{"compound": "Ta5W2Fe6", "space_group": "R-3m", "system": "double counting: fixed, bands: pbesol, kelvin: 600", "method": "PBEsol+DMFT at 600 K with a fixed double counting, paramagnetic", "DMFT spectral gap in the paramagnetic state [eV]": 0.0, "correlation-induced mass enhancement calculated with DMFT": 1.84, "γ_DMFT per f.u. [mJ/(mol K²)]": 122.1, "maximum single-axis long-lived local moment of the paramagnetic phase from DMFT [Bohr magnetons]": 0.80, "largest equal-time local moment ⟨m_z²⟩^(1/2) from dynamical mean-field theory (DMFT) [Bohr magnetons]": 1.96}
{"compound": "LuScCr4Si4", "space_group": "P4/mmm", "system": "double counting: fixed, bands: pbesol, kelvin: 600", "method": "PBEsol+DMFT at 600 K with a fixed double counting, paramagnetic", "DMFT spectral gap in the paramagnetic state [eV]": 0.0, "correlation-induced mass enhancement calculated with DMFT": 3.47, "γ_DMFT per f.u. [mJ/(mol K²)]": 141.8, "long-lived local magnetic moment (DMFT) [Bohr magnetons]": 1.82, "instantaneous local moment (DFT+DMFT) [Bohr magnetons]": 2.66}
{"compound": "AcCrGe3", "space_group": "P63/mmc", "system": "double counting: fixed, bands: r2scan, kelvin: 600", "method": "r2SCAN+DMFT at 600 K with a fixed double counting, paramagnetic", "DMFT spectral gap in the paramagnetic state [eV]": 0.0, "maximum single-axis long-lived local moment of the paramagnetic phase from DMFT [Bohr magnetons]": 2.51, "largest equal-time local moment ⟨m_z²⟩^(1/2) from dynamical mean-field theory (DMFT) [Bohr magnetons]": 3.05}
{"compound": "BaSr2Ti2VN6", "space_group": "P21/m", "system": "double counting: following, bands: r2scan, kelvin: 600", "method": "r2SCAN+DMFT at 600 K, paramagnetic", "DMFT spectral gap in the paramagnetic state [eV]": 0.0, "correlation-induced mass enhancement calculated with DMFT": 1.29, "γ_DMFT per f.u. [mJ/(mol K²)]": 4.5, "maximum single-axis long-lived local moment of the paramagnetic phase from DMFT [Bohr magnetons]": 0.22, "largest equal-time local moment ⟨m_z²⟩^(1/2) from dynamical mean-field theory (DMFT) [Bohr magnetons]": 1.61}